formula, symmetry, system, theory, remark, result
Zr2BaLiF11, I4/m, conduction electrons, HSE06 + SOC, "The electrons are so heavy that they may hop rather than move in bands, which the calculation assumes", Seebeck coefficient at 600 K (doping 1e+18 per cm³) -834 μV/K; Seebeck coefficient at 600 K (doping 1e+19 per cm³) -635 μV/K; Seebeck coefficient at 600 K (doping 1e+20 per cm³) -437 μV/K; Seebeck coefficient at 600 K (doping 1e+21 per cm³) -236 μV/K
Cr3Co5, Cmmm, -, r2SCAN, -, mean interband ε2 from 800 to 2500 nm 51
In3Ir2Nb3, P-62m, -, r2SCAN, -, interband ε2 (0.5 eV) 39; interband ε2 (0.75 eV) 54; interband ε2 (1 eV) 58; interband ε2 (1.25 eV) 43; interband ε2 (1.5 eV) 36; interband ε2 (2 eV) 21
AlCu2Hf, Fm-3m, lattice parameters set to TiCu2Al values, HSE06, -, density of states within about 0.2 eV of the Fermi level 0.226 states/eV per atom; mean Fermi velocity 9.785 10⁵ m/s
TiCoAs, Pnma, -, r2SCAN + SOC, "The undoped crystal's own electrons and holes change the coefficient by 10 μV/K or more up to 10²¹ per cm³ at 300 K, up to 10²¹ at 600 K and up to 10²¹ at 900 K, and the second set's often at heavier doping and lower temperature too. Those values, of which some even have their sign reversed, hang on the overlap, and on giving electrons and holes the same relaxation time. r2SCAN can close a real gap. HSE06 gives these bands no gap", undoped carriers of each sign (300 K) 2.6e+20 per cm³; undoped carriers of each sign (600 K) 5.6e+20 per cm³; undoped carriers of each sign (900 K) 1e+21 per cm³
Ba2P2O7 (dibarium pyrophosphate), Pnma, "(011) facet, top layer half a layer of Ba, then O", r2SCAN, -, outer atoms move out from slab middle (Ba) -0.40 Å
C2H7BaO8P, P2_1/c, -, r2SCAN+rVV10, -, energy above hull 95 meV/atom; cohesive energy 4.67 eV/atom; density 2.81 g/cm³
Sr2SeTe, P4/mmm, -, HSE06, -, theoretical band gap 2.70 eV
V4HfS8, P6_3/mmc, -, r2SCAN, -, magnetic moment 0.00 μB/atom
EuBi3O4Cl3, I4mm, -, r2SCAN+rVV10, -, volume 18.6 Å³/atom
VCu3Te3S(10-11) slab, R3m, "top layer half a layer of Cu, then 2 Te, from the bulk band edges", r2SCAN, -, surface ionization energy 4.15 eV
SrLu2O4 (strontium lutetium oxide), Cmcm, -, r2SCAN, -, bulk modulus 139 GPa
Cu2RhIrMo4, P4/mmm, -, r2SCAN, -, elastic constant C33 384.3 GPa; elastic constant C44 105.2 GPa; Poisson's ratio (Hill average) 0.386
"R-3 CaMgC2O6(10-14)/F-43m AgI(111)A interface, fit 2", -, -, r2SCAN+rVV10, -, work of separation 0.395 J/m²; shortest distance across 2.47 Å; interface dipole -0.564 eV
CdBeSe2, P-4m2, -, r2SCAN, -, static dielectric constant 9.5
ZnSnSbAs, Cc, electrons, HSE06 + SOC, -, highest power factor over relaxation time (300 K) 8.5 ×10¹⁰ W/(m K² s); highest power factor over relaxation time (600 K) 31 ×10¹⁰ W/(m K² s); highest power factor over relaxation time (900 K) 61 ×10¹⁰ W/(m K² s)
Ag2BaSiTeS3, Cm, -, r2SCAN+rVV10, -, "band centre from the valence band top (filled shells, Te 5s) -11.41 eV; electrons per atom (filled shells, Te 5p) 4.8; band centre from the valence band top (filled shells, Te 5p) -2.86 eV; electrons per atom (filled shells, S 3p) 4.9; band centre from the valence band top (filled shells, S 3p) -3.67 eV"
MgFe4B4, P42/n, -, r2SCAN, -, states at the Fermi level per eV per atom of its element (Fe 3d) 0.35; states at the Fermi level per eV per atom of its element (B 2p) 0.059
V4TiS8, P6_3/mmc, -, r2SCAN, -, bulk modulus 68 GPa
Mg2Ba2As2S, R-3m, -, r2SCAN+rVV10, -, density 4.22 g/cm³; energy above competing phases 1 meV/atom; cohesive energy 3.99 eV/atom
In2Ga3AsSb4, R3m, -, PET-OMat-S+D3(BJ) (machine-learned potential), -, lowest optical phonon at the zone centre (negative if imaginary) 26.21 cm⁻¹; mean lattice thermal conductivity at 300 K 5.782 W/(m K); lattice thermal conductivity across the c axis at 300 K 6.511 W/(m K); mean lattice thermal conductivity at 300 K with a single isotope of each element 5.817 W/(m K)
Ca4DyO(BO3)3, Cm, at 300 K, r2SCAN, -, cubic forces at classical thermal displacements percent of harmonic 14
VTiC2, R-3m, spin-orbit: if heavy, r2SCAN with the coupling to phonons, -, "Sommerfeld coefficient γ in r2SCAN, with any correction for spin-orbit coupling 5.73 mJ/(mol K²)"
V2TiB, Cmcm, -, r2SCAN, -, field gradient Vzz (Ti) 2.83 ×10²¹ V/m²; field gradient's asymmetry (Ti) 0.86; quadrupole coupling size (Ti) 16.9 MHz; highest NQR line (Ti) 3.33 MHz; field gradient Vzz (V) -2.05 ×10²¹ V/m²; field gradient's asymmetry (V) 0.95